Computed values

[r²SCAN+U] Ba2CoRuO6 [C2/m], (110) surface, ending in half a plane of Co over Ba, from the bulk band edges: VBM depth below vacuum = 3.99 eV
[r²SCAN with HSE06 band edges] LuNbO4 [P2/c], Nb on Lu's site, in the growth that favours it most: formation energy at the VBM for charge state +2 = -5.86 eV, formation energy at the VBM for charge state -1 = 5.67 eV
[r²SCAN + spin-orbit coupling] CsCa(N₃)₃·H₂O [P1̄, No. 2], holes (remark: The holes are so heavy that they may hop rather than move in bands, which the calculation assumes): thermopower at 300 K for a doping level of 1e+18 cm⁻³ = 703 μV/K, thermopower at 300 K for a doping level of 1e+19 cm⁻³ = 505 μV/K, thermopower at 300 K for a doping level of 1e+20 cm⁻³ = 307 μV/K, thermopower at 300 K for a doping level of 1e+21 cm⁻³ = 113 μV/K
[r²SCAN+rVV10] C₂H₃MnN₉O [P2₁/c, No. 14]: magnetization M = 0.00 μB/atom
[r²SCAN] Zr₅Zn₄In [P4/mmm, No. 123]: ΔEf = -0.32 eV per atom
[r²SCAN] GdReCo [Imma]: maximum on-site magnetic moment = 7.24 μ_B, spontaneous magnetization = 1.23 T, magnitude of the spin polarization at the Fermi level = 28 %, ferromagnetic stabilization energy relative to the lowest competing magnetic order = -104 meV per magnetic atom
[Boltzmann equation in the hybrid HSE06, with S's mass set to 79] ErHS [P6̄m2, No. 187], temperature: 300, grain: 20, mass of: S, mass: 79.0: κC/(κP + κC) at T = 300 K (phonon BTE, HSE06, mass substitution on one element) = 0.07 %, relative contribution of four-phonon processes to the scattering of heat-carrying modes at 300 K, from the HSE06 Boltzmann transport equation with the atomic mass of one element modified = 11.0 %, Λ50% of κL accumulation (300 K, BTE, HSE06, one element's mass changed) = 74.6 nm, κL along a at 300 K (HSE06 BTE, one element's mass changed) = 29.27 W/m·K, κL along b at 300 K (BTE, HSE06, one element's mass modified) = 29.27 W/m·K, lattice thermal conductivity along the c axis at 300 K (BTE, HSE06) with the atomic mass of one element altered = 22.56 W/m·K
[r²SCAN] Ba2Mg4InSn3 [P-4m2]: magnitude of the In quadrupole coupling constant = 367 MHz, highest-frequency In NQR line = 61.2 MHz
[r²SCAN] TbCo6Ge6 [P6/mmm] (remark: 4f levels left out): calculated bandgap energy = 0.00 eV
[r²SCAN] La₂In₃Ge₂ [C2/m, No. 12]: first-neighbor distance r(Ge–Ge) = 2.48 Å, shortest In–Ge distance = 2.93 Å, shortest La–Ge distance = 3.15 Å
[r²SCAN+rVV10] C₆H₃Cl₂OTl [P2₁/c, No. 14]: E_hull = 339 meV atom⁻¹, cohesive energy per atom = 4.92 eV per atom, mass density = 3.34 g/cc, ΔEf with SOC = -0.208 eV per atom
[PET-OMat-S (machine-learned potential)] Au₂CuIn₂ [C2/m, No. 12] (remark: doubtful: it relaxed to a cell whose proportions differ from the given one's by over 8%; without LO-TO splitting): top zone-centre optical mode = 183 cm-1